First-principles data

- Pb2CdS3 in P-3m1: GGA-PBE conventional cell volume 149.2 Å³, number of atoms in the cell 6, volume per atom 24.86 Å³
- Ba2 In2 Sr1 in C2/m, #12: r²SCAN unit cell volume 801.4 Å³, number of atoms in the cell 20, volume per atom 40.07 Å³